Calculated properties

crystal  symmetry  case  theory  remark  result
Sr2Ca3LaTe6 (strontium calcium lanthanum telluride)  C2/m, monoclinic  strontium-site barium, sublattice concentration 1/6  PET-OMat-S (machine-learned potential)  -  substitution energy 0.05 eV
amorphous N57.14Si42.86  -  holes trapped by the film itself, mean across sites  DFT-r2SCAN  the same calculation in HSE06 failed its lab check in oxides; a learned potential made the glass  transition level ε(+2/+1) measured from the VBM -0.43 eV; transition level ε(+1/0) measured from the VBM -0.13 eV; transition level ε(+2/0) measured from the VBM -0.27 eV